Computed values

PBEsol predicts that Au3Bi3In2 intermetallic (Pmmm) has a volume of the unit cell of 188.9 Å³ and a number of formula units Z of 1.